Calculated properties

r2SCAN gives Na1 Sb1 Zn1 [P-6m2, hexagonal] a unit cell volume (3 atoms) of 82.15 Å³ and a volume per atom of 27.38 Å³.
revPBE gives Se1 Sn1 [P6_3/mmc, hexagonal] a volume of the unit cell of 115.9 Å³ and a number of atoms in the cell of 4.
r²SCAN+U predicts that Ni8 O16 Pd1 Zn7 [R-3m, rhombohedral] has a volume of the conventional unit cell (hexagonal axes, 96 atoms) of 917.8 Å³ and a volume per atom of 9.560 Å³.
r2SCAN gives Ge1 In2 N4 Zn1 [I-4, tetragonal] a unit-cell volume (Z = 2) of 213.0 Å³ and a volume per atom of 13.32 Å³.
r²SCAN+rVV10 predicts that Hf1 O5 W1 [P-1, triclinic] has a cell volume V of 167.7 Å³ and a number of atoms in the cell of 14.
SOGGA11 predicts that Hf1 Pd1 Ta1 Ti1 [P4mm, tetragonal] has a volume of the unit cell (4 atoms) of 73.20 Å³.
r2SCAN gives As4 K2 Ni1 Sn3 [P-3m1, trigonal] a unit cell volume of 527.6 Å³ and a number of atoms in the cell of 20.
r2SCAN predicts that Br6 Cs1 Pb2 Rb1 [Pm, monoclinic] has a unit cell volume (10 atoms) of 401.4 Å³.
r2SCAN gives La5CoGe3 [P63/mcm] a unit cell volume of 505.8 Å³ and a number of atoms in the cell of 18.
r2SCAN gives Cu1 La1 Si1 [P6_3/mmc, hexagonal] a unit cell volume of 129.1 Å³ and a number of formula units Z of 2.
PBE gives Au3 Ca1 [Pm-3m, cubic] a cell volume (4 atoms) of 81.32 Å³.
SevenNet-l3i5 (machine-learned potential) gives Li1 Ru1 Y2 [Fm-3m, cubic] a volume of the unit cell (Z = 4) of 338.4 Å³.
r2SCAN predicts that Ga5 Mn1 V1 [Cmmm, orthorhombic] has a cell volume V of 419.7 Å³, a number of formula units Z of 4 and a volume per atom of 14.99 Å³.
r2SCAN gives C1 In1 N1 Si1 [P3m1, trigonal] a unit-cell volume (4 atoms) of 50.46 Å³ and a volume per atom of 12.61 Å³.
PBE predicts that C15 ScAl2 has a volume of the conventional unit cell of 436.4 Å³ and a number of atoms in the cell of 24.
r2SCAN predicts that Pd4 Ru1 Ta1 [F-43m, cubic] has a cell volume of 373.8 Å³, a number of formula units Z of 4 and a volume per atom of 15.58 Å³.